When Zr3Au2 in P4/mmm, no. 123 is calculated with r2SCAN, the E above hull is 78 meV/atom, the cohesive energy of the solid is 5.22 eV per atom, the DOS at EF is 0.84 per eV per atom, the bare Sommerfeld coefficient is 9.95 mJ/(mol K²), the ρ is 10.84 g/cm^3 and the spin-orbit-corrected formation energy per atom is -0.463 eV per atom.
We ran r2SCAN on InGaAl2P4 in Amm2, no. 38 and found that its frequency of the lowest Γ-point optical mode (negative values denote imaginary frequencies) is 68.76 1/cm, its average linear CTE at 300 K is 4.248 10⁻⁶/K, its macroscopic Grüneisen parameter at 300 K is 0.651, its molar heat capacity at constant pressure and 300 K is 171.12 J/(mol K) and its entropy at 298.15 K is 193.44 J/(mol K).
When CrNiCo4Al2 in R-3m, no. 166 is calculated with PBEsol+DMFT, the electronic heat capacity coefficient is 97.60 mJ/(mol K²).
We ran r2SCAN on VNiSi in Pnma, no. 62 and found that its S_vib(50 K) is 2.1 J/(mol K), its S_vib(100 K) is 13.5 J/(mol K), its S_vib(200 K) is 42.3 J/(mol K), its S_vib(298 K) is 66.0 J/(mol K), its S_vib(600 K) is 114.3 J/(mol K) and its S_vib(1000 K) is 151.5 J/(mol K).
We ran r2SCAN on Cu5Au6Zn in Immm, no. 71 and found that its E above hull is 0.0 meV/atom, its cohesive energy of the solid is 3.54 eV per atom, its DOS at EF is 0.28 per eV per atom, its bare Sommerfeld coefficient is 8.0 mJ/(mol K²), its ρ is 14.74 g/cm^3 and its spin-orbit-corrected formation energy per atom is -0.100 eV per atom.
When TaV5Mo6 in Immm, no. 71 is calculated with r2SCAN, the E above hull is 28 meV/atom, the cohesive energy of the solid is 5.54 eV per atom, the DOS at EF is 0.64 per eV per atom, the bare Sommerfeld coefficient is 18.1 mJ/(mol K²), the ρ is 9.51 g/cm^3 and the spin-orbit-corrected formation energy per atom is -0.121 eV per atom.
When Ni4Pd in Immm is calculated with PBEsol+DMFT, the electronic heat capacity coefficient is 126.60 mJ/(mol K²).
When MgIr4Si6 in I-42m, no. 121 is calculated with r2SCAN, the E above hull is 74 meV/atom, the cohesive energy of the solid is 5.91 eV per atom, the DOS at EF is 0.11 per eV per atom, the bare Sommerfeld coefficient is 3.0 mJ/(mol K²), the ρ is 9.11 g/cm^3 and the spin-orbit-corrected formation energy per atom is -0.602 eV per atom.
We ran r2SCAN on Sr3SbO6 in R-3, no. 148 and found that its E above hull is 84 meV/atom, its cohesive energy of the solid is 4.94 eV per atom, its DOS at EF is 0.71 per eV per atom, its bare Sommerfeld coefficient is 16.8 mJ/(mol K²), its ρ is 4.81 g/cm^3 and its spin-orbit-corrected formation energy per atom is -2.439 eV per atom.
We ran r2SCAN+U on mullite-type YMn2O5 and found that its equilibrium volume at 300 K is 11.08 A^3/atom, its mass density at 300 K is 5.22 g/cm^3, its static-lattice bulk modulus is 169 GPa, its bulk modulus B at 0 K is 165 GPa, its bulk modulus B at 300 K is 163 GPa and its heat capacity at constant pressure (T = 300 K) is 148.8 J/(mol K).
We ran r2SCAN on Zr4Zn3 in I4/mmm and found that its E above hull is 97 meV/atom, its cohesive energy of the solid is 4.06 eV per atom, its DOS at EF is 0.74 per eV per atom, its bare Sommerfeld coefficient is 12.25 mJ/(mol K²) and its ρ is 6.87 g/cm^3.
When VWGeSi3 (110) in P4mm, no. 99 (4.5-Å-thick slab) is calculated with PBEsol+DMFT, the electronic heat capacity coefficient is 14.922 mJ/(mol K²).